compound; space group; theory; remark; bulk over shear modulus; longitudinal sound speed [km/s]; transverse sound speed [km/s]; mean sound speed [km/s]; Debye temperature [K]; minimum lattice thermal conductivity [W/(m K)]
triclinic C16H24Mn2N2O10; P-1, no. 2; r2SCAN+rVV10; -; 2.01; 4.76; 2.60; 2.90; 419; 1.3
ScMgZnSn; Pmmm; r2SCAN; metallic, and in good metals electrons carry most of the heat; 1.37; 5.07; 3.09; 3.41; 375; 0.85
Cu2FeSnS4; I-42m; r2SCAN; -; 2.59; 5.05; 2.55; 2.86; 315; 0.77
hexagonal Sc6MoAs2; P-62m, no. 189; r2SCAN; metallic, and in good metals electrons carry most of the heat; 1.79; 5.67; 3.21; 3.57; 387; 0.89
rhombohedral YMo6Se8; R-3, no. 148; r2SCAN; metallic, and in good metals electrons carry most of the heat; 2.06; 4.34; 2.35; 2.63; 285; 0.67
tetragonal MgNiO2; P4/mmm, no. 123; r2SCAN+U; -; 1.53; 8.26; 4.88; 5.41; 769; 2.3
tetragonal NiPdZn2; P4/mmm, no. 123; r2SCAN; metallic, and in good metals electrons carry most of the heat; 2.56; 5.10; 2.59; 2.90; 369; 1.0
rhombohedral La4PdAgAu2; R-3m, no. 166; r2SCAN; metallic, and in good metals electrons carry most of the heat; 4.52; 3.10; 1.28; 1.45; 145; 0.35
rhombohedral La2(CN2)3; R-3c, no. 167; r2SCAN; -; 5.23; 5.25; 2.05; 2.32; 257; 0.72
orthorhombic Ta2MoMn; Pmma, no. 51; r2SCAN; metallic, and in good metals electrons carry most of the heat; 2.30; 5.28; 2.77; 3.10; 370; 0.97
monoclinic SrAg2GeSe2S2; C2, no. 5; r2SCAN; -; 2.58; 3.47; 1.76; 1.97; 203; 0.46
monoclinic C10H10ClNO3; P21, no. 4; r2SCAN+rVV10; -; 2.70; 3.68; 1.83; 2.06; 291; 0.92
monoclinic Ag2SeO3; P21/c, no. 14; r2SCAN; -; 5.42; 2.95; 1.13; 1.29; 157; 0.49
orthorhombic ZrRhPtCu; Pmmm, no. 47; r2SCAN; metallic, and in good metals electrons carry most of the heat; 2.31; 5.09; 2.67; 2.98; 359; 0.95
orthorhombic TaCoB2; Pnma, no. 62; r2SCAN; metallic, and in good metals electrons carry most of the heat; 1.62; 7.04; 4.09; 4.54; 641; 1.9
orthorhombic Sc2CoPdGa4; Amm2, no. 38; r2SCAN; metallic, and in good metals electrons carry most of the heat; 2.21; 5.14; 2.73; 3.05; 360; 0.92
tetragonal MnPt6Zn; P4/mmm, no. 123; r2SCAN; metallic, and in good metals electrons carry most of the heat; 2.75; 4.36; 2.16; 2.42; 294; 0.80
double perovskite Ba2CaMoO6; -; r2SCAN; -; 1.80; 6.14; 3.47; 3.86; 468; 1.2
VIrSi; P-6m2; r2SCAN; metallic, and in good metals electrons carry most of the heat; 2.38; 5.48; 2.84; 3.18; 397; 1.1
orthorhombic Pr2Co2Al; Immm, no. 71; r2SCAN; metallic, and in good metals electrons carry most of the heat; 3.06; 3.85; 1.84; 2.06; 223; 0.55
tetragonal Ca2ScPd2; P4/mbm, no. 127; r2SCAN; metallic, and in good metals electrons carry most of the heat; 2.49; 4.43; 2.26; 2.54; 265; 0.61
triclinic BaV(PO4)2; P-1, no. 2; r2SCAN+U; -; 1.13; 4.80; 3.06; 3.36; 423; 1.1
monoclinic Fe3TeO8; P2, no. 3; r2SCAN+U; -; 2.45; 7.26; 3.73; 4.18; 569; 1.7
WCr4Ir; F-43m; r2SCAN; metallic, and in good metals electrons carry most of the heat; 2.57; 5.72; 2.89; 3.25; 416; 1.2